* barium palladium copper phosphide Ba2PdCuP2 (No. 187): DFT-r2SCAN mean Bader charge (Ba) 1.31 e, mean Bader charge (Pd) -0.46 e, mean Bader charge (Cu) 0.01 e, mean Bader charge (P) -1.08 e
* platinum niobium selenide PtNb8Se20 (No. 12): r2SCAN+rVV10 layer spacing in the crystal 7.77 Å, shortest contact between layers 3.37 Å
* strontium palladium oxide Sr4Pd4O11 (No. 1): DFT-r2SCAN elastic constant (C24) 1.6 GPa, elastic constant (C25) 3.2 GPa, elastic constant (C26) 16.6 GPa, elastic constant (C34) -10.1 GPa, elastic constant (C35) -7.0 GPa, elastic constant (C36) -2.5 GPa
* Fddd TiSi2(010) on I4/mcm Ta2Ni(110): r2SCAN+rVV10 work of separation 5.18 J/m², shortest distance across 2.19 Å, contact potential 0.59 eV
* Pd2Pt4Cu3 (P3m1): DFT-r2SCAN nearest neighbours (Pd–Cu) 2.62 Å, nearest neighbours (Pt–Cu) 2.64 Å
* Cl2Cs2GeI2 (No. 139): PET-OMAD-S (machine-learned potential) shear modulus (Hill average) 5.90 GPa, Young's modulus (Hill average) 15.71 GPa, elastic constant C11 38.05 GPa, elastic constant C12 12.86 GPa, elastic constant C13 4.44 GPa, elastic constant C33 25.14 GPa
* intermetallic Li5Cu (No. 123): DFT-HSE06 density of states within about 0.2 eV of the Fermi level 0.373 states/eV per atom
* BrRe3Se4 (No. 14): r2SCAN+rVV10 formation energy -0.5 eV per atom